DFT results

| Formula | Symmetry | Method | Remark | Result |
|---|---|---|---|---|
| orthorhombic CdAs | Pbca | DFT-LDA | - | cell volume V (Z = 8) 365.8 Å³; volume per atom 22.86 Å³ |
| cubic Rh | Fm-3m | GFN1-xTB (tight binding) | - | cell volume V 56.93 Å³; number of atoms in the cell 4 |
| cubic AlCsO2 | Fd-3m | r2SCAN meta-GGA | - | cell volume V (32 atoms) 538.2 Å³; volume per atom 16.82 Å³ |
| cubic RhCoTa4 | F-43m | DFT (PBEsol) | not the ground state; doubtful | cell volume V 402.4 Å³; number of formula units Z 4 |
| B4O5S | P1 | r2SCAN+rVV10 | - | cell volume V (Z = 1) 127.5 Å³ |
| InGaPSb | P3m1 | SCAN | - | cell volume V 107.6 Å³; number of formula units Z 1 |
| tetragonal Ga2ZnPtBa | I-4m2 | DFT (PBEsol) | - | cell volume V 210.8 Å³; number of formula units Z 2; volume per atom 21.08 Å³ |
| tetragonal ScNiTeO6 | P4_2nm | r2SCAN+U | - | cell volume V 198.9 Å³; number of formula units Z 2 |
| orthorhombic K2S3 | Cmc2_1 | DFT (PBE) | - | cell volume V 569.7 Å³; number of atoms in the cell 20 |
| CaCo9Zn2 | R-3m | DFT (PBE) | - | cell volume V (hexagonal axes) 471.6 Å³; number of atoms in the cell 36 |
| orthorhombic NiPd2Co | Cmmm | EAM (force field) | - | cell volume V (Z = 2) 105.2 Å³ |
| monoclinic ScInGe2O7 | C2 | SevenNet-0+D3(BJ) (machine-learned potential) | - | cell volume V (22 atoms) 284.8 Å³ |
| trigonal Ga2InNAs2 | P3m1 | PET-OMAD-S (machine-learned potential) | - | cell volume V (6 atoms) 122.3 Å³ |
| hexagonal CdSrOTe | P6_3mc | DFT (PBEsol) | - | cell volume V 201.0 Å³; number of atoms in the cell 8 |
| KTlBiH | P3m1 | HSE06 hybrid DFT | - | cell volume V (Z = 1) 122.5 Å³ |
| trigonal Zn3Cd2MgTe6 | P3m1 | DFT-LDA | - | cell volume V (12 atoms) 359.1 Å³ |